First-principles data

formula; symmetry; functional; result
rhombohedral RbCO₃; R3̄c; SevenNet-l3i5 (machine-learned potential); "unit-cell volume (hexagonal axes) 641.2 Å³; number of atoms in the cell 30; volume per atom 21.38 Å³"
triclinic Hf₄CN₂; P1̄; r2SCAN; "unit-cell volume 94.94 Å³; number of formula units Z 1; volume per atom 13.56 Å³"